{"compound": "Ru4Al3B2", "space_group": "#123", "system": "(210) face, Al-terminated, with Ru beneath", "method": "r2SCAN", "WF [eV]": 4.02}